Compound  Symmetry  Theory  Remark  Unit cell volume [Å³]  Number of atoms in the cell  Volume per atom [Å³]
Mn<sub>2</sub>NiZnC  P4/mmm, tetragonal  SCAN  doubtful  58.34  5  11.67
CsZnInBr2Cl4  C2  PET-OMAD-S (machine-learned potential)  -  582.4  18  32.36